Simulation summary

Task: estimate the SevenNet-l3i5 (machine-learned potential) result for Cr1 N1 (P63/mmc, #194).
Answer: unit cell volume 31.89 Å³ and number of formula units Z 2

Task: estimate the hybrid DFT (HSE06) result for Ge4 Sn1 (Imma, #74).
Answer: unit cell volume (20 atoms) 504.9 Å³ and volume per atom 25.24 Å³

Task: estimate the MACE-MPA-0 (machine-learned potential) result for Br1 K1 N1 O8 Rb1 (F222, #22).
Answer: cell volume V (48 atoms) 869.1 Å³

Task: estimate the HISS result for Al1 Mo1 V4 (P4/mmm, #123).
Answer: cell volume (6 atoms) 81.56 Å³

Task: estimate the rev-vdW-DF2 result for CaC2-type CeC2.
Answer: conventional cell volume (Z = 2) 88.56 Å³

Q: What does SCAN give for zinc-blende AlP?
A: The unit cell volume (Z = 4) is 163.5 Å³ and the volume per atom is 20.43 Å³.

Q: What does optB88-vdW give for TaPd2Al (P4/mmm)?
A: The volume of the conventional unit cell is 61.40 Å³ and the number of atoms in the cell is 4.

Task: estimate the PET-OMat-S (machine-learned potential) result for Co1 Mn1 Ni2 (P4/mmm, #123).
Answer: volume of the conventional unit cell 44.85 Å³, number of atoms in the cell 4 and volume per atom 11.21 Å³